First-principles data

compound, space group, theory, theoretical density [g cm⁻³], energy relative to competing phases [meV per atom], E_coh per atom [eV per atom]
As2NiRb2, No. 63, r2SCAN meta-GGA, 4.34, -40, 2.90